Simulation summary

DFT (r2SCAN) gives the Y-Rh-Pd-Pb compound YRhPdPb (F$\bar{4}$3m, #216) a ΔH$_f$ of -0.64 eV atom⁻¹.
r2SCAN+D3 gives CuNBr (P-3m1) an E$_{exfol}$ of 14.2 meV/Å^2.
HSE (33% exact exchange) defect energies in mass action gives a crystal of ZnTe grown at anion share 0.7 and a temperature of 1000 °C, with lithium doping of 10^15.6 per cm³ a common logarithm of the number of holes per cubic centimeter of 17.60, a log10 of the compensating charge density in cm⁻³ of 13.07, a common logarithm of the solubility per cubic centimeter of 20.46 and a solute supersaturation Δμ of -1.38 eV.
DFT (r2SCAN) predicts that Ba$_3$Sc$_2$As$_2$O$_5$ (C2/m, #12) has a calculated electronic band gap of 0.00 eV.